Simulation summary

Within r²SCAN+rVV10, La4GeTe3 [Pm-3m, No. 221] is found to have a cell volume V of 264.2 Å³, a number of atoms in the cell of 8 and a volume per atom of 33.02 Å³.
Within r²SCAN+rVV10, Zr3PdNiCuAl3 [P-6] is found to have a cell volume V (9 atoms) of 148.9 Å³.
Within PBEsol, Ho2O3 [P-3m1, No. 164] (remark: not the ground state) is found to have a cell volume V (Z = 1) of 65.39 Å³ and a volume per atom of 13.08 Å³.
Sr4Sb2Se [I4/mmm, No. 139] was studied in vdW-DF2, where its cell volume V equals 583.0 Å³, its number of formula units Z equals 2 and its volume per atom equals 41.64 Å³.